Within r2SCAN meta-GGA, TiTaB$_3$ [Cmcm, No. 63] is found to have a total magnetic moment of 0.00 μB/formula unit.
Within r2SCAN meta-GGA, LaHfP$_2$ [R$\bar{3}$m, No. 166] is found to have a total magnetic moment of 0.00 μB/formula unit.